compound; space group; method; result
ilmenite-type nickel(II) titanate; -; r2SCAN meta-GGA; "unit cell volume (hexagonal axes) 300.8 Å³; number of atoms in the cell 30; volume per atom 10.03 Å³"
Eu4I5Br3; Pm, No. 6; r²SCAN+rVV10; unit cell volume (12 atoms) 396.8 Å³
keatite (silicon dioxide); -; Vashishta (force field); unit cell volume (Z = 12) 491.1 Å³
Xe; Im-3m; SCAN+rVV10; "unit cell volume (2 atoms) 116.6 Å³; volume per atom 58.29 Å³"
ZrNiAgAl; P-6m2; SevenNet-0 (machine-learned potential); "unit cell volume 134.7 Å³; number of atoms in the cell 8; volume per atom 16.84 Å³"
In3GaPSb3; Pm; r2SCAN meta-GGA; unit cell volume (8 atoms) 247.9 Å³
Na2InGaTe4; I-42m; HSE06 hybrid DFT; "unit cell volume 580.5 Å³; number of formula units Z 2"
Zn5S4Se; I-4m2, No. 119; DFT (PBEsol); "unit cell volume 396.8 Å³; number of atoms in the cell 20"